Computed values

PBEsol run on Sc4O [Pm-3m, cubic] finished: free-carrier plasma energy averaged over all directions = 3.812 eV, orientation-averaged ρλ product = 8.286 10⁻¹⁶ Ω m²
r2SCAN+rVV10 run on Li3MnBiTe [R-3m, rhombohedral] finished: energy gain of the lowest magnetic state found (collinear or noncollinear) over the trial's own order = 8.2 meV per magnetic atom, non-collinear energy gain ΔE at fixed cell and atomic positions = 8.0 meV per magnetic atom, spin-spin angle θij of the nearest noncollinear pair = 120 °, noncollinear stabilization energy relative to the most stable collinear configuration = 7.7 meV per magnetic atom, noncoplanar energy gain ΔE vs. the lowest collinear or coplanar spin arrangement = 0.0 meV per magnetic atom, stabilisation of the most favourable collinear or non-collinear magnetic structure with respect to FM = 78 meV per magnetic atom
r2SCAN with HSE06 band edges run on Mg2(BO3)F [Pnma], O vacancy, site 4c at 0.03 0.25 0.86, in the growth that favours it most (remark: further charges may be stable) finished: formation energy ΔEf with the Fermi level at the center of the bandgap = 1.97 eV
r2SCAN with HSE06 band edges run on Ca2ZnN2 [I4/mmm, tetragonal], interstitial calcium (remark: further charges may be stable) finished: zero-phonon line energy E_ZPL for capture of an electron by the defect with charge +2 = 0.97 eV, Franck–Condon relaxation energy on electron trapping by the +2 charge state = 0.37 eV, average phonon energy for electron capture in charge state +2 = 39 meV, lower-bound estimate of the Huang–Rhys parameter S for electron trapping in charge state +2 = 9.7, classical nonradiative multiphonon (NMP) barrier for electron capture in charge state +2 = 0.24 eV, peak photon energy emitted if electron capture by the +2 charge state is radiative = 0.60 eV
r2SCAN run on orthorhombic PdSn finished: r2SCAN resistivity of a square wire of width 8 nm at room temperature = 24.9 μΩ·cm
LDA run on CuIn [P6_3/mmc, hexagonal], under uniaxial strain of +1.5% in the [1-100] direction finished: lowest ω_opt(Γ) (< 0 if imaginary) = 110.2 cm-1
r2SCAN with HSE06 band edges run on Rb2Li2SiO4 [P-1], Li on Rb's site, site 2i at 0.29 0.73 0.02 finished: zero-phonon line energy E_ZPL for capture of an electron by the defect with charge +1 = 4.62 eV, Franck–Condon relaxation energy on electron trapping by the +1 charge state = 1.33 eV, average phonon energy for electron capture in charge state +1 = 68 meV, classical nonradiative multiphonon (NMP) barrier for electron capture in charge state +1 = 2.04 eV, peak photon energy emitted if electron capture by the +1 charge state is radiative = 3.29 eV, emission FWHM at room temperature for electron capture in charge state +1 = 0.76 eV
r2SCAN run on ScS1−xPx (x = 0.267) [Fm-3m, cubic], random solid solution finished: mixing enthalpy = -40.3 meV per atom, regular-solution interaction parameter = -0.412 eV per shared site, crystallographic density Dx = 3.54 g cm⁻³, relative volume of mixing ΔV_mix/V_Vegard = 0.2 %